Calculated properties

Crystal & Symmetry & Functional & States at the Fermi level [per eV per atom] \\
\hline
Ca2Ni4PtGe3 & P-4m2 & r2SCAN & 0.76 \\